Q: What does r2SCAN give for Sc5Rh2PdIn2 (space group P4/mbm)?
A: The conventional cell volume is 404.0 Å³ and the number of atoms in the cell is 20.

Q: What does r2SCAN give for Ti3Mo2Mn4Al3C6 (space group Cmcm)?
A: The conventional cell volume is 809.3 Å³, the number of formula units Z is 4 and the volume per atom is 11.24 Å³.

Task: estimate the r2SCAN result for Sc2TcH2 (space group I4/mmm).
Answer: unit cell volume (Z = 2) 123.6 Å³

Q: What does LDA give for InN?
A: The unit cell volume is 60.20 Å³ and the number of atoms in the cell is 4.

Q: What does HSE06+D3 give for Li2ZrCl6 (space group R-3)?
A: The unit cell volume (hexagonal axes, 27 atoms) is 627.8 Å³.

Q: What does PBE+U give for Sr2SbCoO5 (space group Ima2)?
A: The cell volume V (36 atoms) is 553.3 Å³ and the volume per atom is 15.37 Å³.

Q: What does HSEsol give for orthorhombic GeS2 (space group Fdd2) (remark: it relaxed far from the starting structure)?
A: The unit-cell volume (72 atoms) is 1976 Å³.

Task: estimate the PBE+D3(BJ) result for Sb2Te3 (space group C2/m).
Answer: cell volume V 320.6 Å³ and number of atoms in the cell 10